Simulation summary

1. L12 PtNi3 (space group Pm-3m): PBEsol+DMFT Sommerfeld coefficient γ 41.40 mJ/(mol K²)
2. SrZn<sub>2</sub>O<sub>3</sub> (space group No. 36): a learned potential, harmonic, at constant volume, without any electrons' part, on a structure that the potential relaxed and DFT didn't harmonic phonon heat capacity at 298 K calculated with a machine-learned potential 122.4 J/(mol K)